r2SCAN+rVV10 gives Sr6Bi2ON (space group Fm-3m) a bulk modulus K of 47 GPa.

r²SCAN predicts that ZrTiCSe (space group P-6m2) has an ε2^inter(3 eV) of 8.5 and an ε2^inter(5 eV) of 12.

r²SCAN predicts that FeCuAl2 intermetallic (space group P4/mmm) has an energy width ΔE of the hyperbolic window of 0.16 eV and an average interband contribution to Im(ε) in the 800–2500 nm range of 22.

HSEsol gives HgAsAlSeTe3 (space group P1) a V/N of 30.6 Å^3/atom.

r²SCAN predicts that NiRu2IrAl4 intermetallic (space group R-3m) has an unscreened intraband plasma energy of 5.04 eV, a lowest principal unscreened plasma frequency of 4.95 eV, a lowest plasmon energy of 21.90 eV, a solar absorptance of an opaque sample of 47 %, a visible transmittance T_vis at a film thickness of 10 nm of 30 % and an energy width ΔE of the hyperbolic window of 0.00 eV.

r²SCAN predicts that a rock-salt YP(1 1 0) slab (terminated by a half layer of YP over YP) has an electron work function of 4.03 eV.

LDA gives the sodium gallium silicide NaGaSi (space group P4/nmm) a V/N of 19.8 Å^3/atom.

r2SCAN+rVV10 with HSE06 band edges predicts that a Sb vacancy in ScSbTe3 (space group Pnma) (in the growth that favours it most) has a defect formation energy at the valence band maximum (q = +1) of 0.94 eV, a defect formation energy at the valence band maximum (q = -1) of 1.41 eV and a defect formation energy at the valence band maximum (q = -3) of 2.49 eV.

PET-MAD-S 1.6 (machine-learned potential) predicts that BaMgSe2 (space group R3m) has a V/N of 27.5 Å^3/atom.

r2SCAN+rVV10 predicts that Pnma HfSi(001) on Pnma Ca3AsN(110) (remark: this method failed a lab check: work of separation) has a work of interfacial separation of 1.71 J m-2.

r2SCAN+D4 gives a neutral As vacancy in Rb2AsP2 (space group Fmmm) (30-atom cell) (remark: doubtful) a calculated largest energy gap near the Fermi level of 0.259 eV.

r2SCAN+rVV10 predicts that NaLa2CuS4 (space group Cmcm) has an electron effective mass me* along the a direction of 0.43 mₑ, a me* along b of 0.94 mₑ and an electron effective mass along [001] of 3.8 mₑ.

GGA-PBEsol predicts that TaPt2 (space group Immm) has a lowest zone-center optical phonon frequency (negative if imaginary) of 109.4 cm^-1, a λep of 0.398 and a conduction-electron mean free path at 300 K of 9.346 nm.

r2SCAN+U gives Li3NiScVMo2O8 (space group C222) a V/N of 9.8 Å^3/atom.

r2SCAN+rVV10 gives Pbam Bi2Al4O9(001) on P4mm PbTiO3(100) a work of interfacial separation of 0.95 J m-2, a minimum interfacial distance of 1.97 Å and an interfacial dipole of -0.31 eV.

PET-OMat-S (machine-learned potential) gives Mn2Pt3Ni3 intermetallic (space group P1) (remark: doubtful) a bulk modulus K of 163 GPa.

r²SCAN predicts that η-carbide-type Zr3Zn3O (remark: metallic, and in good metals electrons carry most of the heat) has a ratio of bulk to shear moduli (K/G) of 1.69, a longitudinal wave velocity of 5.72 km/s, a speed of sound (transverse waves) of 3.29 km/s, a vm of 3.65 km/s, a θD of 434 K and a glass limit of κ_lat of 1.1 W m⁻¹ K⁻¹.

r2SCAN+rVV10 with HSE06 band edges predicts that P-1 In4Sn3O12(001) on P63/m LaBr3(10-10) has a valence-band offset (In4Sn3O12 minus LaBr3) of -1.40 eV and a conduction-band offset (In4Sn3O12 minus LaBr3) of -3.03 eV.

r²SCAN gives Cu2HfSeS2 (space group C2/m) a bulk modulus under hydrostatic loading of 53.5 GPa.

r2SCAN+U gives PbFe4TeO9 (space group Pmc21) a maximum local magnetic moment of 3.88 μB, a magnetization of 0.00 T and an energy change from FM to the most stable non-FM ordering of -183.5 meV per magnetic atom.

r²SCAN predicts that the molybdenum nickel silicide MoNiSi (space group P21/m) has a Mo 4d orbital occupancy per atom of 5.5, a centroid of the occupied Mo 4d PDOS (EF = 0) of -2.91 eV, a Ni 3d orbital occupancy per atom of 8.8, a centroid of the occupied Ni 3d PDOS (EF = 0) of -2.66 eV, a Si 3p orbital occupancy per atom of 2.9 and a centroid of the occupied Si 3p PDOS (EF = 0) of -4.52 eV.

r²SCAN predicts that Sb2O5 (space group Pnma) has a density of 6.57 g cm⁻³, an energy above the lowest-energy combination of other phases of 17 meV atom⁻¹ and a cohesive energy (E_coh) of 4.15 eV per atom. As measured, Sb2O5 (C2/c) has a density of 6.7 g/cm³. As measured, Sb2O5 (cubic) has a cohesive energy of 4.0952 eV per atom (0 K).

r2SCAN+rVV10 with HSE06 band edges gives a film of rhombohedral Ba2BiSbO6(10-11) on chalcopyrite MgGeP2(100) a valence-band offset (Ba2BiSbO6 minus MgGeP2) of -0.47 eV.

r2SCAN shifted to the HSE06 gap predicts that Ce2O2Se (space group P-3m1) has a long-wavelength index of refraction of 2.26, an optical permittivity ε_opt of 5.10, a refractive index at 589 nm of 2.41, a long-wavelength Δn of 0.011, a 589 nm birefringence of 0.084 and a lowest photon energy with direct absorption coefficient α_dir ≥ 1 μm⁻¹ of 2.71 eV.